BeO (#87), +1.5% equibiaxial strain in (001) by HSE06+BSE → binding energy of the lowest direct exciton 0.763 eV, energy of the lowest bright exciton 7.357 eV, refractive index at 589 nm with excitons 1.700 [observed: unstrained BeO (P63mc): refractive index = 1.71 (average index); unstrained BeO (wurtzite, P63mc): exciton binding energy = 175 meV]